First-principles data

Sn2S3Te (Pm, no. 6) | rVV10 | unit cell volume 157.2 Å³ | number of formula units Z 1
S (Cmme) | rev-vdW-DF2 | unit cell volume 193.0 Å³ | number of atoms in the cell 8